Simulation summary

- ordered Cd0.75Hg0.25Te (No. 215): r2SCAN+D3(BJ) computed smallest direct gap 0.742 eV [measured: Cd0.75Hg0.25Te (alloy, F-43m): optical gap = 1.15 eV (film, electrodeposited as x = 0.72, annealed at 300 C with Hg loss, optical absorption)]
- Au2AlGaSe4 (gold aluminum gallium selenide) (No. 23): evGW@r2SCAN computed smallest direct gap 1.762 eV
- C2H8ClN5O (No. 2): HSE06+D3(BJ) computed smallest direct gap 5.987 eV
- Zn2Ge2P3Sb (C2), -2.4% uniaxial strain along [010]: MS0 computed smallest direct gap 1.098 eV
- CdHg2Se2Te (No. 36): HSE computed smallest direct gap 0.448 eV, hole mass (harmonic mean over directions) 0.170 m_e
- AlGaSnI6 (aluminum gallium tin iodide) (No. 146), uniaxial strain ε = -0.5% along [1-100]: r2SCAN50 computed smallest direct gap 5.075 eV
- PbSiGe6 (I-4), -1.5% biaxial strain in the (110) plane: r²SCAN (remark: doubtful: the gap is so narrow that the bands may be crossed or inverted) computed smallest direct gap 0.021 eV
- CsRbZn2Sb2 (P-3m1), on the lattice of CsRbZn2As2: r²SCAN computed smallest direct gap 0.811 eV